Calculated properties

Task: estimate the r2SCAN+rVV10 result for ZnAlSbTe (space group R3m) (at 300 K).
Answer: median mean free path of heat carriers 98 nm, median heat-carrier speed 2.1 km/s and median relaxation time of heat-carrying phonons 46 ps

Q: What does r2SCAN give for MgAgSb (space group I-4c2)?
A: The Ag 4d orbital occupancy per atom is 9.9, the occupied Ag 4d band center relative to the valence band maximum is -5.47 eV, the Sb 5s orbital occupancy per atom is 1.8, the occupied Sb 5s band center relative to the valence band maximum is -9.64 eV, the Sb 5p orbital occupancy per atom is 4.5 and the occupied Sb 5p band center relative to the valence band maximum is -2.90 eV.

Task: estimate the LAK result for Mg2Pb3S3Se2 (space group Imm2).
Answer: effective mass of electrons 0.35 m0

Task: estimate the PBEsol result for CaMo$_{2}$O$_{4}$ (space group I4$_{1}$/amd) (+3.6% uniaxial strain along [100], other dimensions held).
Answer: lowest zone-center optical phonon frequency (negative if imaginary) -311.2 cm⁻¹

Task: estimate the r2SCAN result for Sr2Rh4ZnGa3 (space group P-4m2).
Answer: Sr 4d partial density of states at the Fermi level per eV per Sr atom 0.22, Rh 4d partial density of states at the Fermi level per eV per Rh atom 0.36, Zn 3d partial density of states at the Fermi level per eV per Zn atom 0.010, Ga 4s partial density of states at the Fermi level per eV per Ga atom 0.057 and Ga 4p partial density of states at the Fermi level per eV per Ga atom 0.40

Q: What does HSE06 give for MgCd2Zn4Te7 (space group R3m)?
A: The ΔE$_{f}$ is -0.65 eV per atom.

Task: estimate the r2SCAN result for a (11-22) slab of CLa$_{5}$Sn$_{3}$ (space group P6$_{3}$/mcm).
Answer: surface energy per unit area 0.76 J m-2

Q: What does r2SCAN with HSE06 band edges give for the point defect Ge$_\text{P}$ in BeP$_{2}$ (space group C2/c) (site 4e at 0 0.56 0.25)?
A: The (0/−) CTL above the VBM is 0.26 eV and the (0/−) CTL below the CBM is 1.29 eV.